First-principles data

compound, space group, functional, unit cell volume [Å³], number of formula units Z
triclinic BaCuO4, No. 2, PBEsol, 169.3, 2